| formula | space group | case | theory | remark | top zone-centre optical mode [cm-1] |
|---|---|---|---|---|---|
| BaCdPF | P4/nmm | - | r²SCAN | without LO-TO splitting | 294 |
| ordered Sr2Zn0.5Cd0.5Bi2 | Cm | +1.2% isotropic strain within the (001) plane | GGA-PBEsol | without LO-TO splitting | 152 |
| y-Y2Si2O7 | - | - | r²SCAN | without LO-TO splitting | 1051 |
| K3SH | Pm-3m | - | GGA-PBEsol | without LO-TO splitting | 832 |
| Rh3PtGa2 | P2/m | +2% biaxial strain in the (001) plane | GGA-PBEsol | without LO-TO splitting | 246 |
| ZnCd4Se5 | I-4 | - | GGA-PBEsol | without LO-TO splitting | 205 |
| Ga2InAsSb2 | Imm2 | +3% uniaxial strain along [001] | r²SCAN | without LO-TO splitting | 228 |
| TiRh2Al3 | P4/mmm | - | HSE | without LO-TO splitting | 400 |
| Y2Te2Se | Ibam | - | r2SCAN+rVV10 | has imaginary modes; without LO-TO splitting | 232 |
| Ba2AuSb | R-3m | - | GGA-PBEsol | without LO-TO splitting | 103 |
| Zr3SSe5 | P3m1 | - | GFN1-xTB (tight binding) | doubtful: it relaxed to a cell whose proportions differ from the given one's by over 8%; without LO-TO splitting | 254 |
| BeCd3S3Se | P3m1 | at 1 GPa | r2SCAN+D4 | without LO-TO splitting | 551 |